First-principles data

[r2SCAN meta-GGA] monoclinic Hg2PbS3 (Cc): volume of the unit cell = 660.0 Å³, number of formula units Z = 4, volume per atom = 27.50 Å³
[r2SCAN+rVV10] monoclinic Y6GeSb2Se3 (C2/m): volume of the conventional unit cell = 625.0 Å³, number of atoms in the cell = 24, volume per atom = 26.04 Å³
[PET-MAD-S 1.6 (machine-learned potential)] Sr3WO6 (Fm-3m): conventional cell volume (Z = 4) = 612.2 Å³
[MACE-MPA-0 (machine-learned potential)] orthorhombic PtNiRh6 (Cmmm): volume of the unit cell = 224.3 Å³, number of atoms in the cell = 16, volume per atom = 14.02 Å³
[r2SCAN meta-GGA] trigonal Mo2Nb (P-3m1): unit cell volume = 49.39 Å³, number of formula units Z = 1
[DFT (PBEsol)] triclinic GaAl2Zn3Au3Ti3 (P-1): conventional cell volume = 184.2 Å³, number of formula units Z = 1, volume per atom = 15.35 Å³
[PET-OMat-S (machine-learned potential)] NbPt2Ni (I-4m2): unit cell volume (Z = 2) = 119.2 Å³
[DFT (PBE)] TiTaGe2 (Pmmm): unit cell volume = 66.14 Å³, number of atoms in the cell = 4, volume per atom = 16.53 Å³
[DFT-LDA] rock-salt HfN (Fm-3m): unit cell volume (Z = 4) = 89.25 Å³
[HISS+SOC] hexagonal AgLi5 (P-62m): conventional cell volume = 111.0 Å³, number of formula units Z = 1, volume per atom = 18.51 Å³
[DFT (PBEsol)] orthorhombic AlB2N2P (Imm2): volume of the conventional unit cell (Z = 2) = 107.5 Å³
[vdW-DF-cx] alpha-germanium monoselenide: conventional cell volume (Z = 4) = 179.5 Å³